Calculated properties

YbCaCs2As2 (P-4m2) by r2SCAN+rVV10 -> number of 5p electrons per cesium atom in filled states 5.9, band center ε_5p − E_F of occupied Cs states -11.12 eV, number of 5d electrons per ytterbium atom in filled states 1.6, number of 4f electrons per ytterbium atom in filled states 13.9, number of 4s electrons per arsenic atom in filled states 1.6
Zn2CoMo (P4mm) by DFT (r2SCAN) -> formation energy 0.01 eV per atom
Sn3ZnRh4Sr2 (P-4m2) by DFT (r2SCAN) -> ρλ figure of merit along the worst transport axis 29.1 ×10⁻¹⁶ Ω m²
FeK2P2O7 (P-421m) by r2SCAN+U -> average on-site harmonic force constant for potassium 43 N/m, average on-site harmonic force constant for iron 186 N/m, average on-site harmonic force constant for phosphorus 1010 N/m, average on-site harmonic force constant for oxygen 347 N/m